DFT-r2SCAN gives Si at infinite dilution in HfMoN2 (hafnium molybdenum nitride) (No. 62) (remark: it replaces Mo) a ΔH_soln (at solute saturation) of 3.22 eV and a change in volume on solute incorporation of 0.1 Å³ per solute atom.
DFT-r2SCAN gives Cu at infinite dilution in luberoite (Pt5Se4) (remark: it replaces Pt) a ΔH_soln (at solute saturation) of 0.68 eV and a change in volume on solute incorporation of -1.7 Å³ per solute atom.
r²SCAN+rVV10 gives dilute F on the S site (FS) in TlEuS2 (thallium europium sulfide) (No. 166) a ΔH_soln (at solute saturation) of 0.27 eV and a change in volume on solute incorporation of -4.8 Å³ per solute atom.
DFT-r2SCAN gives dilute N on the B site (NB) in tetragonal Fe2B a ΔH_soln (at solute saturation) of 3.39 eV and a change in volume on solute incorporation of 0.1 Å³ per solute atom.
DFT-r2SCAN gives Pd at infinite dilution in intermetallic YMgAg (No. 189) (remark: it replaces Ag) a ΔH_soln (at solute saturation) of 0.00 eV and a change in volume on solute incorporation of -5.7 Å³ per solute atom.
DFT-r2SCAN predicts that Ru at infinite dilution in α-Ta2C (remark: it replaces Ta) has a ΔH_soln (at solute saturation) of 1.39 eV and a change in volume on solute incorporation of -3.8 Å³ per solute atom.
DFT-r2SCAN gives Ba at infinite dilution in ThCr2Si2-type SrCo2Si2 (No. 139) (remark: it replaces Sr) a ΔH_soln (at solute saturation) of 0.44 eV and a change in volume on solute incorporation of 6.4 Å³ per solute atom.
DFT-r2SCAN gives Ag at infinite dilution in B2 NiAl (No. 221) (remark: it replaces Al) a ΔH_soln (at solute saturation) of 0.82 eV and a change in volume on solute incorporation of 4.5 Å³ per solute atom.
DFT-r2SCAN predicts that Ga at infinite dilution in NiPdGe (nickel palladium germanide) (No. 129) (remark: it replaces Ge) has a ΔH_soln (at solute saturation) of -0.18 eV and a change in volume on solute incorporation of -0.7 Å³ per solute atom.
DFT-r2SCAN predicts that dilute O on the N site (ON) in LaNiBN (No. 129) has a ΔH_soln (at solute saturation) of 0.88 eV and a change in volume on solute incorporation of -0.8 Å³ per solute atom.
DFT-r2SCAN predicts that a dilute As solute in ε-HfH2 (I4/mmm) (remark: it replaces H) has a ΔH_soln (at solute saturation) of 5.01 eV and a change in volume on solute incorporation of 19.7 Å³ per solute atom.
r²SCAN+rVV10 predicts that Cu at infinite dilution in 1T-VS2 (No. 164) (remark: it replaces V) has a ΔH_soln (at solute saturation) of 1.44 eV, a change in volume on solute incorporation of 0.0 Å³ per solute atom and a μ_solute of -0.4 μB.
DFT-r2SCAN predicts that Sb at infinite dilution in Y3Cu4Ge4 (yttrium copper germanide) (No. 71) (remark: it replaces Ge) has a ΔH_soln (at solute saturation) of 0.29 eV and a change in volume on solute incorporation of 8.4 Å³ per solute atom.
DFT-r2SCAN gives Cu at infinite dilution in AlTi7N8 (aluminum titanium nitride) (No. 225) (remark: it replaces Al) a ΔH_soln (at solute saturation) of 0.59 eV and a change in volume on solute incorporation of 2.5 Å³ per solute atom.
DFT-r2SCAN gives a dilute Nb solute in B20 CoSi (P213) (remark: it replaces Si) a ΔH_soln (at solute saturation) of 1.88 eV and a change in volume on solute incorporation of 8.5 Å³ per solute atom.
DFT-r2SCAN gives Sb at infinite dilution in D019 Mn3Ge (remark: it replaces Ge) a ΔH_soln (at solute saturation) of 0.62 eV and a change in volume on solute incorporation of 11.7 Å³ per solute atom.